{"formula": "aluminum iridium oxide (Al2IrO6)", "sg": "P42/mnm", "xc": "HSE06 hybrid DFT", "electron mass in the lightest direction [m_e]": 1.8, "electron mass in the heaviest direction [m_e]": 3.4, "electron density of states mass [m_e]": 3.6, "effective density of conduction states at 300 K [per cm³]": 1.7e+20, "hole mass [m_e]": 1.8, "hole density of states mass [m_e]": 3.2}